Simulation summary

- Al17N3O21 (P1), Al_N defect, 1a site (0.48, 0.24, 0.51), most favorable growth conditions for the defect: r²SCAN with HSE06 band edges E_form at the VBM (q = +1) 3.95 eV, E_form at the VBM (q = 0) 8.50 eV, E_form at the VBM (q = -1) 13.72 eV, E_form at the VBM (q = -2) 19.16 eV
- CaO6TeTi (P312), Li_Ca defect, under the most favorable growth conditions for the defect: r²SCAN with HSE06 band edges E_form at the VBM (q = +2) 1.81 eV, E_form at the VBM (q = 0) 2.80 eV, E_form at the VBM (q = -1) 3.88 eV